[r2SCAN+D3(BJ)] In2SeS (P63mc): ΔHf = -0.71 eV atom⁻¹
[r2SCAN+rVV10] KCuAm2Se4 (Cmcm): ΔHf = -1.53 eV atom⁻¹